{"formula": "La2Cu3Ga6", "sg": "P-62m", "case": "(10-10) surface, 13.1 Å film", "xc": "r²SCAN", "average nearest-neighbor distance [angstrom]": 2.586, "extent of the slab's atomic coordinates along the surface normal [angstrom]": 11.08, "minimum atomic pair distance r_min [angstrom]": 2.356}
{"formula": "BaIrRhO₆", "sg": "No. 149", "case": "+1% uniaxial strain along [0001], other dimensions held", "xc": "r²SCAN", "average nearest-neighbor distance [angstrom]": 2.019, "shortest Ir–X distance (X in the first shell) [angstrom]": 1.929, "longest Ir–neighbour distance in the first coordination sphere [angstrom]": 1.929}
{"formula": "NaMoAl2F6", "sg": "Fm-3m", "case": "on the lattice of NaMoTl2F6", "xc": "HSE", "average nearest-neighbor distance [angstrom]": 2.285, "⟨dNN⟩ (Al site, 12-fold coordination) [angstrom]": 3.083}
{"formula": "LaYAgZn", "sg": "F-43m", "case": "(110) surface, 10.3 Å film", "xc": "r²SCAN", "average nearest-neighbor distance [angstrom]": 3.032, "extent of the slab's atomic coordinates along the surface normal [angstrom]": 8.102, "minimum atomic pair distance r_min [angstrom]": 2.987}
{"formula": "Ba₆Au₂Al", "sg": "No. 69", "case": "(100)-oriented surface, 5.7 Å film", "xc": "r²SCAN", "average nearest-neighbor distance [angstrom]": 3.264, "extent of the slab's atomic coordinates along the surface normal [angstrom]": 3.133, "minimum atomic pair distance r_min [angstrom]": 3.191}
{"formula": "NaCu₂LaAs₂", "sg": "No. 164", "case": "on the lattice of NaCu2LaP2", "xc": "r²SCAN", "average nearest-neighbor distance [angstrom]": 2.574, "⟨dNN⟩ (As site, 3-fold coordination) [angstrom]": 2.346}
{"formula": "CeRuSbO", "sg": "P4/nmm", "case": "on the lattice of CeRuAsO", "xc": "GGA-PBEsol", "average nearest-neighbor distance [angstrom]": 2.415, "⟨dNN⟩ (Sb site, 4-fold coordination) [angstrom]": 2.517}
{"formula": "CrFe₂Rh", "sg": "No. 139", "case": "(100)-oriented surface, 3.6 Å film", "xc": "GGA-PBEsol", "average nearest-neighbor distance [angstrom]": 2.316, "extent of the slab's atomic coordinates along the surface normal [angstrom]": 1.744, "minimum atomic pair distance r_min [angstrom]": 2.257}
{"formula": "PtAl4Ge", "case": "(101) film, about 14 Å thick (on the ordered crystal's own axes), with Ga for the outermost Al", "xc": "GGA-PBEsol", "average nearest-neighbor distance [angstrom]": 2.525, "thickness between the outermost atoms [angstrom]": 11.97, "dNN between a substituted site and the rest of the film [angstrom]": 2.467}
{"formula": "ScGeTe₃", "sg": "No. 162", "case": "on the lattice of ScSiTe3", "xc": "r2SCAN+D3(BJ)", "average nearest-neighbor distance [angstrom]": 2.609, "⟨dNN⟩ (Ge site, 4-fold coordination) [angstrom]": 2.524}
{"formula": "Sr₂CaMgCu₄Sb₄", "sg": "No. 12", "case": "+1% biaxial strain in the (001) plane, other dimensions held", "xc": "r²SCAN", "average nearest-neighbor distance [angstrom]": 2.797, "shortest Mg–X distance (X in the first shell) [angstrom]": 3.089, "longest Mg–neighbour distance in the first coordination sphere [angstrom]": 3.239}
{"formula": "AgS2TaO7", "sg": "Cmcm", "case": "+1.6% biaxial strain in the (100) plane, other dimensions held", "xc": "r2SCAN+D3(BJ)", "average nearest-neighbor distance [angstrom]": 1.692, "shortest O–X distance (X in the first shell) [angstrom]": 1.491, "longest O–neighbour distance in the first coordination sphere [angstrom]": 1.946}
{"formula": "CaPd2PSi", "sg": "I4mm", "case": "on the lattice of CaPd2PAs", "xc": "r²SCAN", "average nearest-neighbor distance [angstrom]": 2.532, "⟨dNN⟩ (Si site, 5-fold coordination) [angstrom]": 2.431}
{"formula": "Mn2Ga2S5", "sg": "P63/mmc", "case": "on the lattice of Co2Ga2S5", "xc": "r2SCAN+rVV10", "average nearest-neighbor distance [angstrom]": 2.282, "⟨dNN⟩ (Mn site, 7-fold coordination) [angstrom]": 2.556}
{"formula": "In₁₂C₂P₃N", "sg": "No. 1", "case": "+2.4% biaxial strain in the (001) plane, other dimensions held", "xc": "r²SCAN", "average nearest-neighbor distance [angstrom]": 2.477, "shortest N–X distance (X in the first shell) [angstrom]": 2.372, "longest N–neighbour distance in the first coordination sphere [angstrom]": 2.510}
{"formula": "MgCd4Se5", "sg": "I-4m2", "case": "on the lattice of MgCd4S5", "xc": "r²SCAN", "average nearest-neighbor distance [angstrom]": 2.518, "⟨dNN⟩ (Se site, 4-fold coordination) [angstrom]": 2.528}
{"formula": "BeCd₂Te₂Se", "sg": "No. 8", "case": "on the lattice of BeZn2Te2Se", "xc": "GGA-PBEsol", "average nearest-neighbor distance [angstrom]": 2.437, "⟨dNN⟩ (Cd site, 4-fold coordination) [angstrom]": 2.623}
{"formula": "MgAg₅Ga₆", "sg": "No. 12", "case": "(010)-oriented surface, 8.8 Å film", "xc": "r²SCAN", "average nearest-neighbor distance [angstrom]": 2.708, "extent of the slab's atomic coordinates along the surface normal [angstrom]": 7.177, "minimum atomic pair distance r_min [angstrom]": 2.671}
{"formula": "PtNiCu₆", "sg": "No. 12", "case": "(010)-oriented surface, 7.3 Å film", "xc": "r²SCAN", "average nearest-neighbor distance [angstrom]": 2.465, "extent of the slab's atomic coordinates along the surface normal [angstrom]": 5.507, "minimum atomic pair distance r_min [angstrom]": 2.423}
{"formula": "chalcopyrite AgGaTe₂", "case": "-2.25% uniaxial strain along [110], other dimensions held", "xc": "HSE", "average nearest-neighbor distance [angstrom]": 2.659, "shortest Te–X distance (X in the first shell) [angstrom]": 2.622, "longest Te–neighbour distance in the first coordination sphere [angstrom]": 2.778}
{"formula": "Ga₃As₂Sb", "sg": "No. 164", "case": "on the lattice of In3As2Sb", "xc": "r²SCAN", "average nearest-neighbor distance [angstrom]": 2.783, "⟨dNN⟩ (Ga site, 6-fold coordination) [angstrom]": 2.934}
{"formula": "LaScC", "sg": "No. 59", "case": "(010)-oriented surface, 13.7 Å film", "xc": "r²SCAN", "average nearest-neighbor distance [angstrom]": 2.353, "extent of the slab's atomic coordinates along the surface normal [angstrom]": 11.79, "minimum atomic pair distance r_min [angstrom]": 2.183}
{"formula": "Zr₂N₂Te", "sg": "No. 71", "case": "+3% biaxial strain in the (001) plane, other dimensions held", "xc": "HSE", "average nearest-neighbor distance [angstrom]": 2.350, "shortest Te–X distance (X in the first shell) [angstrom]": 3.050, "longest Te–neighbour distance in the first coordination sphere [angstrom]": 3.050}
{"formula": "Au₃ZnSn₃", "sg": "No. 148", "case": "(0001)-oriented surface, 11.5 Å film", "xc": "r²SCAN", "average nearest-neighbor distance [angstrom]": 2.762, "extent of the slab's atomic coordinates along the surface normal [angstrom]": 9.743, "minimum atomic pair distance r_min [angstrom]": 2.683}
{"formula": "AuNiIn", "sg": "No. 216", "case": "on the lattice of AuAgIn", "xc": "r²SCAN", "average nearest-neighbor distance [angstrom]": 2.785, "⟨dNN⟩ (Ni site, 4-fold coordination) [angstrom]": 2.785}
{"formula": "Fe₂Co₃Pd₃", "sg": "No. 156", "case": "(11-20)-oriented surface, 6.6 Å film", "xc": "GGA-PBEsol", "average nearest-neighbor distance [angstrom]": 2.414, "extent of the slab's atomic coordinates along the surface normal [angstrom]": 5.539, "minimum atomic pair distance r_min [angstrom]": 2.311}
{"formula": "Pb₂SnS₃", "sg": "No. 71", "case": "(100)-oriented surface, 4.1 Å film", "xc": "r²SCAN", "average nearest-neighbor distance [angstrom]": 2.654, "extent of the slab's atomic coordinates along the surface normal [angstrom]": 2.124, "minimum atomic pair distance r_min [angstrom]": 2.606}
{"formula": "Sc3Ru2Si", "sg": "P4/mmm", "case": "on the lattice of Sc3Ru2Ga", "xc": "r²SCAN", "average nearest-neighbor distance [angstrom]": 2.777, "⟨dNN⟩ (Si site, 14-fold coordination) [angstrom]": 3.024}
{"formula": "BaPdZn₂", "sg": "No. 160", "case": "(11-20)-oriented surface, 8.8 Å film", "xc": "r²SCAN", "average nearest-neighbor distance [angstrom]": 2.695, "extent of the slab's atomic coordinates along the surface normal [angstrom]": 7.252, "minimum atomic pair distance r_min [angstrom]": 2.496}
{"formula": "SrHOF", "sg": "P63mc", "case": "+1.5% shear strain between [1-100] and [11-20]", "xc": "HSE", "average nearest-neighbor distance [angstrom]": 1.722, "shortest Sr–X distance (X in the first shell) [angstrom]": 2.465, "longest Sr–neighbour distance in the first coordination sphere [angstrom]": 3.170}
{"formula": "YFBr₂", "sg": "No. 194", "case": "two-dimensional (2D) nanosheet, 1 layer", "xc": "HSE06+D3", "average nearest-neighbor distance [angstrom]": 2.638, "thickness between the outermost atoms [angstrom]": 3.849, "cell parameter a [angstrom]": 3.960}
{"formula": "Ti3TaNb", "case": "(110) film, about 10 Å thick (on the ordered crystal's own axes), with V for the outermost Nb", "xc": "GGA-PBEsol", "average nearest-neighbor distance [angstrom]": 2.661, "thickness between the outermost atoms [angstrom]": 8.445, "dNN between a substituted site and the rest of the film [angstrom]": 2.526}